Task: estimate the r²SCAN result for tetragonal Ir$_2$TaIn (space group P4/mmm, tetragonal).
Answer: ħω_p 6.19 eV, √⟨v_F²⟩ 6.87 ×10⁵ m/s, ρλ 9.77 ×10⁻¹⁶ Ω m², minimum plasma frequency 5.85 eV, maximum plasma frequency 6.82 eV and ρλ product along the best axis 9.72 ×10⁻¹⁶ Ω m²

Q: What does r2SCAN+rVV10 with HSE06 band edges give for substitutional N on the Te site in tetragonal AuAlTe$_2$ (space group P4$_2$/m, tetragonal)?
A: The unpaired-electron count n$_{unp}$ at a net charge of +1 is 0.00, the unpaired-electron count n$_{unp}$ at a net charge of 0 is 1 and the unpaired-electron count n$_{unp}$ at a net charge of -1 is 0.00.

Q: What does HSE06 give for CrPSe3S (space group C2/m)?
A: The ε$_∞$ is 7.56, the refractive index n is 2.75, the optical birefringence is 0.716, the below-bandgap Fresnel reflectance is 0.218 and the electronic polarizability is 22.1 Å³ per formula unit.

Task: estimate the GGA-PBEsol result for In2Al3N5 (space group R3m).
Answer: wavenumber of the lowest-lying optical phonon at the Brillouin zone centre (negative if imaginary) 61.09 cm^-1

Task: estimate the r2SCAN50 result for hexagonal Cs$_6$AgAuO$_2$ (space group P-6m2, hexagonal).
Answer: calculated E$_g$ 4.3 eV

Q: What does r²SCAN give for Cu2IrIn (space group P4/mmm)?
A: The per-atom electron population of the occupied In(5p) states is 2.4 and the occupied In 5p band centre relative to E$_F$ is -4.39 eV.

Task: estimate the r²SCAN result for tetragonal Ta$_2$Ni$_2$Zn (space group P4/mbm, tetragonal).
Answer: formation energy from the elements -0.2 eV atom⁻¹

Q: What does GGA-PBEsol give for orthorhombic Zr$_3$CuAs (space group Cmcm, orthorhombic)?
A: The ρ is 6.929 g/cc, the mean nearest-neighbour distance is 2.619 Å, the a is 3.856 Å, the cell length b is 10.46 Å, the unit-cell edge length c is 9.800 Å and the mean distance between the arsenic site and the 6 closest atoms is 2.611 Å.